Simulation summary

Compound, Symmetry, System, observed, Theory, Remark, Total magnetic moment per atom [μB/atom]
Ca3CoN3, "P6_3/m, #176", -, -, DFT (r2SCAN), -, 0.00
bcc Au, -, -, -, DFT (r2SCAN), -, 0.00
MoNiCuAl, "F-43m, #216", -, -, DFT (PBEsol), -, 0.19
Co3PdNi2, Amm2, -, -, DFT (PBEsol), -, 1.15
Zr2NiAl3, P63/mmc, -, -, DFT (r2SCAN), -, 0.28
TiVO4, C2/m, "(001) surface, 18.5 Å film", -, AM05, -, 0.17
BaCrF6, "C2/m, #12", -, -, r2SCAN+U, -, 0.25
Ca4N2HI, "R-3m, #166", -, -, r2SCAN+rVV10, -, 0.00
Y2Si2O7, P41212, -, -, hybrid DFT (HSE06), -, 0.00
VZrPtSe6, "P3m1, #156", -, -, r2SCAN+rVV10, -, 0.14
Lu2IrGe2, "C2/m, #12", -, -, DFT (r2SCAN), -, 0.00
BiMg2FeO6, R3, -, -, r2SCAN+U, -, 0.00
Ag4MnSe4, "I-42m, #121", -, -, DFT (r2SCAN), -, 0.34
V2Rh9Cu, "P4/mmm, #123", -, -, DFT (r2SCAN), -, 0.00
FeSi-type OsSi, -, -, -, DFT (r2SCAN), -, 0.00
CeLuK2F8, "P4/mmm, #123", -, -, BEEF-vdW, -, 0.08
CeCuAgIn, "F-43m, #216", -, -, DFT (r2SCAN), the magnetic order is undecided, 0.00
Ca2Co3Au, R-3m, -, -, DFT (LDA), -, 0.62
ScMnFe2Co2, Imm2, -, -, DFT (LDA), -, 1.71
CaV4Se8, "F-43m, #216", -, -, DFT (r2SCAN), -, 0.46
A15 Ti3Ir, -, -, -, vdW-DF-cx, -, 0.00
Ba2BN2Br, "R-3m, #166", -, -, DFT (r2SCAN), -, 0.00
TiAuZn, "P-62m, #189", -, -, DFT (r2SCAN), -, 0.07
U4RuPt, "P1, #1", -, -, DFT (r2SCAN), -, 0.00
Mn5Co2, "R-3m, #166", -, -, DFT (r2SCAN), -, 0.00
Ni3Pt, Pnma, -, Ni0.75Pt0.25 (alloy): saturation moment per atom 0.44 μB, DFT (r2SCAN), -, 0.66
Zr2Ru3SbAs, "R3m, #160", -, -, revTPSS, -, 0.00
Fe2F7, "Imma, #74", -, -, r2SCAN+U, -, 0.11
Ba7YbW16O48, "Cm, #8", -, -, r2SCAN+U, -, 0.00
C15 TiFe2, -, -, -, DFT (r2SCAN), -, 1.13
GdZnGe, "P6_3/mmc, #194", -, -, DFT (r2SCAN), -, 0.00
SrWBS5, "P2_1/c, #14", -, -, DFT (r2SCAN), -, 0.00